With r²SCAN, we obtain for rhombohedral ordered GeS0.75Te0.25 (#166) a unit cell volume (hexagonal axes) of 511.2 Å³ and a number of atoms in the cell of 24.
Calculations on tetragonal BeCd3Te4 (#121) with rMS-RPBEl yield a unit cell volume (16 atoms) of 512.4 Å³.
With r2SCAN+rVV10, we obtain for trigonal copper tantalum telluride (#156) a unit cell volume of 189.3 Å³, a number of atoms in the cell of 8 and a volume per atom of 23.66 Å³.
Calculations on rhombohedral RuNiSi4 (#166) with PBE yield a unit cell volume (hexagonal axes, 18 atoms) of 257.4 Å³ and a volume per atom of 14.30 Å³.
With PBEsol, we obtain for L12 CrNi3 (#221) a unit cell volume of 42.71 Å³ and a number of formula units Z of 1.
With PBEsol, we obtain for In2AlSb3 (I-4m2) a unit cell volume of 393.1 Å³, a number of atoms in the cell of 12 and a volume per atom of 32.76 Å³.
Calculations on tetragonal LiAgB2S4 (#82) with PBEsol yield a unit cell volume (Z = 2) of 242.0 Å³ and a volume per atom of 15.12 Å³.
Calculations on TiTa5Mn4 (P4/mmm) with r²SCAN yield a unit cell volume (10 atoms) of 147.6 Å³.
Calculations on rhombohedral MnAl2Sb2(PO4)6 (#148) with r2SCAN+U yield a unit cell volume (hexagonal axes) of 1272 Å³ and a number of atoms in the cell of 105.
Calculations on KLuP2S6 (P21) with r²SCAN yield a unit cell volume of 474.4 Å³, a number of formula units Z of 2 and a volume per atom of 23.72 Å³.
Calculations on YAg3Sb2 (P-3m1) with SevenNet-0 (machine-learned potential) yield a unit cell volume of 137.4 Å³ and a number of formula units Z of 1.
With r²SCAN, we obtain for tetragonal YSc2AuN (#123) a unit cell volume (5 atoms) of 91.85 Å³.
Calculations on cubic CaYIr4 (#216) with N12-SX yield a unit cell volume of 430.3 Å³, a number of formula units Z of 4 and a volume per atom of 17.93 Å³.
With PET-OMAD-S (machine-learned potential), we obtain for hexagonal Lu4C2SSe (#187) a unit cell volume of 139.3 Å³ and a number of formula units Z of 1.
Calculations on hexagonal BaGe3O4 (#190) with r²SCAN yield a unit cell volume of 272.0 Å³, a number of atoms in the cell of 16 and a volume per atom of 17.00 Å³.
With r²SCAN, we obtain for tetragonal ZrNbRu (#107) a unit cell volume (6 atoms) of 106.4 Å³.
Calculations on trigonal SrZnAsH (#156) with r²SCAN yield a unit cell volume (Z = 1) of 74.20 Å³ and a volume per atom of 18.55 Å³.
With r2SCAN+U+rVV10, we obtain for Ni7PtGa16S32 (C2/m) a unit cell volume (112 atoms) of 2205 Å³.
With SevenNet-l3i5 (machine-learned potential), we obtain for tetragonal CsLiTa2O6 (#123) a unit cell volume of 132.9 Å³, a number of formula units Z of 1 and a volume per atom of 13.29 Å³.
Calculations on huntite-type yttrium aluminum borate with SCAN yield a unit cell volume (hexagonal axes) of 535.8 Å³ and a number of atoms in the cell of 60.
Calculations on rhombohedral PbMgC2O6 (#148) with HSE06 yield a unit cell volume (hexagonal axes, 30 atoms) of 353.1 Å³ and a volume per atom of 11.77 Å³.
Calculations on orthorhombic CaMg2Ir (#63) with MACE-MPA-0 (machine-learned potential) yield a unit cell volume (Z = 4) of 359.8 Å³.
Calculations on tetragonal Ca3Mg6Si5 (#99) with r²SCAN yield a unit cell volume (Z = 1) of 310.5 Å³.
Calculations on triclinic Sc4Si (#2) with r²SCAN yield a unit cell volume (30 atoms) of 672.9 Å³.